Compound & Symmetry & Theory & Quasiparticle weight at the valence band maximum & Z_CBM \\
\hline
Cd3ZnO4 & P-43m, No. 215 & GW (G0W0 from HSE06) & 0.75 & 0.82 \\